Ti4CdAg (Pmmn, no. 59) was studied in HISS, where its volume of the unit cell equals 212.3 Å³ and its number of atoms in the cell equals 12. Cd2Zn2SSe3 (P3m1, no. 156) was studied in PBEsol, where its volume of the unit cell equals 195.2 Å³, its number of formula units Z equals 1 and its volume per atom equals 24.40 Å³.